First-principles data

With DFT-HSE06, we obtain for monoclinic Na7Y2(P3O10)(P2O7)2 [P2/c] a theoretical band gap of 6.76 eV.
With DD-RSH-CAM, we obtain for monoclinic CdThBr6 [C2/m] a theoretical band gap of 5.25 eV.